Simulation summary

We ran r²SCAN on SnGaNb₆ [Pm-3, cubic] (remark: doubtful: the cell and its end members may not have kept one structure) and found that its energy of mixing from Nb3Sn and Nb3Ga in the Pm-3n structure is 16.56 meV/atom.